First-principles data

rock-salt tantalum monocarbide by LDA => unit cell volume 86.63 Å³, number of atoms in the cell 8
Ca3AuIn2 (P4/mmm) by PET-OMat-S (machine-learned potential) (remark: doubtful: it relaxed to a cell whose proportions differ from the given one's by over 8%) => unit cell volume (6 atoms) 162.7 Å³
MnFe (Cmme) by PBEsol => unit cell volume 85.44 Å³, number of formula units Z 4
HfTaCo2Ir2Zn2 (P-4m2) by r2SCAN => unit cell volume (8 atoms) 115.0 Å³
W2MoTiTe8 (P3m1) by r²SCAN+rVV10 => unit cell volume 316.0 Å³, number of formula units Z 1
SrZn4Sb4 (I4/m) by PET-OMAD-S (machine-learned potential) => unit cell volume (18 atoms) 411.2 Å³, volume per atom 22.85 Å³
GaB4N5 (R3m) by PBEsol => unit cell volume (hexagonal axes, Z = 3) 206.2 Å³
W3AsTe5 (C2/m) by r²SCAN+rVV10 => unit cell volume (Z = 4) 902.2 Å³
Sn2GeAs2 (R-3m) by optB86b-vdW => unit cell volume (hexagonal axes) 357.4 Å³, number of atoms in the cell 15
TiFe2Al (P4/mmm) by r2SCAN => unit cell volume 48.65 Å³, number of formula units Z 1
MgZnO2 (R-3m) by CHGNet 0.3.0 (machine-learned potential) => unit cell volume (hexagonal axes) 118.6 Å³, number of formula units Z 3
baddeleyite-type TiO2 (P21/c) by r2SCAN => unit cell volume (Z = 4) 116.0 Å³
NbPt6Sn (P4/mmm) by SCAN+rVV10 => unit cell volume (8 atoms) 124.1 Å³
BN (P-6m2) by GFN1-xTB (tight binding) => unit cell volume 12.18 Å³, number of atoms in the cell 2
TiNbCo2Si4 (P-4m2) by r2SCAN => unit cell volume 103.0 Å³, number of formula units Z 1, volume per atom 12.88 Å³
BaPdSi3 (I4mm) by WC => unit cell volume 195.3 Å³, number of atoms in the cell 10
BaLa11 (P-3m1) by r²SCAN+rVV10 => unit cell volume 459.7 Å³, number of atoms in the cell 12
ZrCo3B2 (P6/mmm) by r2SCAN => unit cell volume 60.90 Å³, number of atoms in the cell 6
MgZn2S3 (Imm2) by r2SCAN => unit cell volume (12 atoms) 247.0 Å³
thallous oxide (R-3m) by r2SCAN => unit cell volume (hexagonal axes, Z = 6) 430.4 Å³, volume per atom 23.91 Å³
fluorite-type strontium chloride (Fm-3m) by CHGNet 0.3.0 (machine-learned potential) => unit cell volume 347.7 Å³, number of atoms in the cell 12
disilicon carbide (Fd-3m) by non-SCC DFTB (tight binding) => unit cell volume (48 atoms) 766.8 Å³
La2SiO2 (I4/mmm) by r²SCAN+rVV10 => unit cell volume 221.0 Å³, number of formula units Z 2, volume per atom 22.10 Å³
Ag23CdTcSb7O32 (C2) by r2SCAN => unit cell volume (128 atoms) 1770 Å³, volume per atom 13.83 Å³
HfMnPt6 (P4/mmm) by r2SCAN => unit cell volume 124.3 Å³, number of atoms in the cell 8, volume per atom 15.54 Å³
NbSbO5 (Cc) by PBEsol => unit cell volume (Z = 4) 331.0 Å³
Co5PbGe (P4/mmm) by r2SCAN (remark: doubtful: the cell isn't fully relaxed) => unit cell volume (Z = 1) 97.36 Å³
indium(III) chloride (C2/m) by LAK => unit cell volume (16 atoms) 434.6 Å³, volume per atom 27.16 Å³
In2TeS5 (P1) by PBEsol => unit cell volume 221.3 Å³, number of atoms in the cell 8
simple cubic silicon by PET-MAD-S 1.6 (machine-learned potential) => unit cell volume (1 atom) 15.72 Å³
UAsP (P4/nmm) by r2SCAN => unit cell volume 123.8 Å³, number of atoms in the cell 6, volume per atom 20.64 Å³
sodium hexabromoplatinate (R-3) by rVV10 => unit cell volume (hexagonal axes, 27 atoms) 749.5 Å³